First-principles data

Calculations on B5PAs3Sb (R3m) with DFT (PBEsol) yield a unit cell volume (hexagonal axes) of 421.7 Å³ and a number of formula units Z of 3. Calculations on HfVN2 (P-6m2) with PET-OMat-S (machine-learned potential) yield a volume of the unit cell (4 atoms) of 48.69 Å³ and a volume per atom of 12.17 Å³. Calculations on CuAl2O4 spinel with MS2 yield a unit-cell volume (56 atoms) of 523.0 Å³ and a volume per atom of 9.340 Å³. Calculations on Ga3O3(PO4) (R3m) with r2SCANh yield a cell volume (hexagonal axes, Z = 3) of 361.7 Å³. Calculations on pyrite-type PdSe2 with PET-OMat-S (machine-learned potential) yield a cell volume (12 atoms) of 247.8 Å³. With DFT (PBE), we obtain for MoNb (P4/mmm) a conventional cell volume of 34.35 Å³ and a number of atoms in the cell of 2. With DFT (PBEsol), we obtain for B4PAs2Sb (R3m) a volume of the conventional unit cell (hexagonal axes, Z = 3) of 337.8 Å³. With PET-MAD-S 1.6 (machine-learned potential), we obtain for TiMoSi4 (Amm2) a unit-cell volume (12 atoms) of 165.6 Å³. With PET-OMat-S (machine-learned potential), we obtain for ZrTa2IrSi4 (Pm) a cell volume of 124.8 Å³, a number of atoms in the cell of 8 and a volume per atom of 15.60 Å³. With RPBE, we obtain for NaCl a conventional cell volume (Z = 4) of 198.9 Å³. With CAM-B3LYP+SOC, we obtain for Ga3AlP2Sb2 (R3m) a conventional cell volume (hexagonal axes) of 588.7 Å³, a number of formula units Z of 3 and a volume per atom of 24.53 Å³. With AM05, we obtain for Au2CdPbS2Se2 (Fmm2) a unit cell volume of 850.9 Å³ and a number of atoms in the cell of 32. Calculations on NiNbO3 (R-3c) with DFT (PBEsol) yield a volume of the conventional unit cell (hexagonal axes) of 325.3 Å³ and a number of formula units Z of 6. Calculations on Ni(ClO3)2 (P21/c) with r2SCAN+U yield a volume of the unit cell of 250.0 Å³ and a number of atoms in the cell of 18. Calculations on TaReS3Se (P3m1) with PBE+D3(BJ) yield a cell volume V of 109.3 Å³, a number of atoms in the cell of 6 and a volume per atom of 18.22 Å³. With PET-MAD-S 1.6 (machine-learned potential), we obtain for Pt6GeGa2 (P-6) a unit cell volume (Z = 1) of 138.6 Å³ and a volume per atom of 15.41 Å³.